{"compound": "orthorhombic Ba1 In6", "space_group": "Cmcm, no. 63", "method": "r2SCAN", "width of hyperbolic range [eV]": 0.00, "mean interband ε2 from 800 to 2500 nm": 48}
{"compound": "monoclinic La6 P1 S2 Te3", "space_group": "C2/m, no. 12", "method": "r2SCAN+rVV10", "width of hyperbolic range [eV]": 0.26, "mean interband ε2 from 800 to 2500 nm": 25}
{"compound": "monoclinic Bi3 Ca2 In4", "space_group": "C2/m, no. 12", "method": "r2SCAN+rVV10", "width of hyperbolic range [eV]": 0.00, "mean interband ε2 from 800 to 2500 nm": 62}
{"compound": "Y2Mg2Cu", "space_group": "Ibam", "method": "r2SCAN", "width of hyperbolic range [eV]": 0.00, "mean interband ε2 from 800 to 2500 nm": 48}
{"compound": "Ca2Rh3CuSb4", "space_group": "P-4m2", "method": "r2SCAN", "width of hyperbolic range [eV]": 0.00, "mean interband ε2 from 800 to 2500 nm": 28}
{"compound": "orthorhombic Al3 Ga1 Ni1 Y1", "space_group": "Cmcm, no. 63", "method": "r2SCAN", "width of hyperbolic range [eV]": 0.00, "mean interband ε2 from 800 to 2500 nm": 37}
{"compound": "tetragonal Ga8 Pd4 Y1", "space_group": "I4/mmm, no. 139", "method": "r2SCAN", "width of hyperbolic range [eV]": 0.00, "mean interband ε2 from 800 to 2500 nm": 39}
{"compound": "Ti3NbN", "space_group": "C2/m", "method": "r2SCAN", "width of hyperbolic range [eV]": 0.00, "mean interband ε2 from 800 to 2500 nm": 45}
{"compound": "orthorhombic O2 Rh1 Sr1", "space_group": "Cmcm, no. 63", "method": "r2SCAN", "width of hyperbolic range [eV]": 1.94, "mean interband ε2 from 800 to 2500 nm": 1.4}
{"compound": "rhombohedral Co3 Cu1 Sc2", "space_group": "R-3m, no. 166", "method": "r2SCAN", "width of hyperbolic range [eV]": 0.00, "mean interband ε2 from 800 to 2500 nm": 40}
{"compound": "trigonal Au2 C3 N3 Ti8", "space_group": "P-3m1, no. 164", "method": "r2SCAN", "width of hyperbolic range [eV]": 0.00, "mean interband ε2 from 800 to 2500 nm": 54}
{"compound": "Cu2AgAl2", "space_group": "P4/mbm", "method": "r2SCAN", "width of hyperbolic range [eV]": 0.00, "mean interband ε2 from 800 to 2500 nm": 47}
{"compound": "orthorhombic Au1 Mo1 Pd4", "space_group": "Pmmm, no. 47", "method": "r2SCAN", "width of hyperbolic range [eV]": 0.00, "mean interband ε2 from 800 to 2500 nm": 54}
{"compound": "orthorhombic Ag4 Y3 Zn2", "space_group": "Amm2, no. 38", "method": "r2SCAN", "width of hyperbolic range [eV]": 0.00, "mean interband ε2 from 800 to 2500 nm": 36}
{"compound": "ZrSbSe4", "space_group": "C2/m", "method": "r2SCAN+rVV10", "width of hyperbolic range [eV]": 0.38, "mean interband ε2 from 800 to 2500 nm": 4.3}
{"compound": "tetragonal Sn8 Sr1", "space_group": "I4/mmm, no. 139", "method": "r2SCAN", "width of hyperbolic range [eV]": 0.00, "mean interband ε2 from 800 to 2500 nm": 76}
{"compound": "trigonal Au1 In2 Pt1", "space_group": "P-3m1, no. 164", "method": "r2SCAN", "width of hyperbolic range [eV]": 0.00, "mean interband ε2 from 800 to 2500 nm": 20}
{"compound": "Ba2Pt3Zn5", "space_group": "Ibam", "method": "r2SCAN", "width of hyperbolic range [eV]": 0.00, "mean interband ε2 from 800 to 2500 nm": 36}
{"compound": "tetragonal Hg1 Pb2 Tl2", "space_group": "I4/mmm, no. 139", "method": "r2SCAN", "width of hyperbolic range [eV]": 0.00, "mean interband ε2 from 800 to 2500 nm": 44}
{"compound": "LaPdSn4", "space_group": "Cmcm", "method": "r2SCAN", "width of hyperbolic range [eV]": 0.00, "mean interband ε2 from 800 to 2500 nm": 42}
{"compound": "tetragonal Ag4 Al3 Ba2 Mg1", "space_group": "P-4m2, no. 115", "method": "r2SCAN", "width of hyperbolic range [eV]": 0.00, "mean interband ε2 from 800 to 2500 nm": 37}
{"compound": "rhombohedral Mg2 Pt3 Sb1", "space_group": "R-3m, no. 166", "method": "r2SCAN", "width of hyperbolic range [eV]": 0.00, "mean interband ε2 from 800 to 2500 nm": 32}
{"compound": "Y5Rh4Sn", "space_group": "P4/mmm", "method": "r2SCAN", "width of hyperbolic range [eV]": 0.00, "mean interband ε2 from 800 to 2500 nm": 40}
{"compound": "LaY3Pd12", "space_group": "P4/mmm", "method": "r2SCAN", "width of hyperbolic range [eV]": 0.00, "mean interband ε2 from 800 to 2500 nm": 3.8}
{"compound": "Sc3Pd2Ag", "space_group": "P4/mmm", "method": "r2SCAN", "width of hyperbolic range [eV]": 0.00, "mean interband ε2 from 800 to 2500 nm": 16}
{"compound": "tetragonal Al1 Pd2 Zr3", "space_group": "P4/mmm, no. 123", "method": "r2SCAN", "width of hyperbolic range [eV]": 0.00, "mean interband ε2 from 800 to 2500 nm": 43}
{"compound": "Sc2HfAg", "space_group": "P4/mmm", "method": "r2SCAN", "width of hyperbolic range [eV]": 0.00, "mean interband ε2 from 800 to 2500 nm": 34}
{"compound": "hexagonal Al9 Ba1 Pd1", "space_group": "P6₃/mmc, no. 194", "method": "r2SCAN", "width of hyperbolic range [eV]": 0.00, "mean interband ε2 from 800 to 2500 nm": 60}
{"compound": "orthorhombic B6 Nb3 Ta2", "space_group": "Cmmm, no. 65", "method": "r2SCAN", "width of hyperbolic range [eV]": 0.00, "mean interband ε2 from 800 to 2500 nm": 39}
{"compound": "monoclinic dinickel boride", "space_group": "C2/m, no. 12", "method": "r2SCAN", "width of hyperbolic range [eV]": 0.00, "mean interband ε2 from 800 to 2500 nm": 42}
{"compound": "orthorhombic La2 Pd4 Sn3", "space_group": "Cmce, no. 64", "method": "r2SCAN", "width of hyperbolic range [eV]": 0.00, "mean interband ε2 from 800 to 2500 nm": 39}
{"compound": "orthorhombic Co1 Mg1 Sc1", "space_group": "Cmcm, no. 63", "method": "r2SCAN", "width of hyperbolic range [eV]": 0.00, "mean interband ε2 from 800 to 2500 nm": 31}